Calculated properties

PBEsol predicts that MgTiGa6 in P4/mmm has a cell volume (Z = 1) of 129.4 Å³.